| crystal | symmetry | system | method | remark | result |
|---|---|---|---|---|---|
| Ba2InP2 | Cmc21 | ε_biax = +1.5% in the (001) plane | MVS | doubtful | density of states within about 0.2 eV of the Fermi level 0.293 states/eV per atom |
| Cu2InAlO4 | P2/m | - | PBEsol | - | lowest optical phonon at the zone centre (negative if imaginary) 57.32 cm⁻¹ |
| ordered Hf0.5Zr0.5O2 | Pc | Mg–vacancy complex (Mg_Hf–V_O), long-range-ordered alloy | r2SCAN | the host may rearrange around Mg_Hf–v_O(+2); a lower state of Mg_Hf–v_O(+2) may be missing | transition level above valence band (+2/0) 0.17 eV |
| Gd2Ru2Ir3B4 | Fmmm | - | r2SCAN | - | quadrupole coupling size (Ru) 73.4 MHz; highest NQR line (Ru) 21.0 MHz; field gradient Vzz (B) 0.91 ×10²¹ V/m²; field gradient's asymmetry (B) 0.63; quadrupole coupling size (B) 0.895 MHz; highest NQR line (B) 0.476 MHz |
| K2ThSeS2 | C2/m | Nb incorporated on the Th sublattice | DD-RSH-CAM | - | transition level above valence band (-1/-2) 3.86 eV; transition level below conduction band (-1/-2) 0.61 eV |
| TiMn2Co5 | I4/mmm | - | r2SCAN | - | states at the Fermi level 0.63 per eV per atom |
| LaPdAl3 | I4mm | - | r2SCAN | metallic, and in good metals electrons carry most of the heat | bulk over shear modulus 1.93; longitudinal sound speed 5.37 km/s; transverse sound speed 2.97 km/s; mean sound speed 3.31 km/s; Debye temperature 360 K; minimum lattice thermal conductivity 0.84 W/(m K) |
| Sr3Cu | Cmcm | - | r²SCAN+rVV10 | - | exfoliation energy 49.2 meV/Å²; exfoliation energy 283 meV/atom; layer states at Fermi level 0.93 per eV per atom; layer work function 2.80 eV; layer thickness between outermost nuclei 4.40 Å |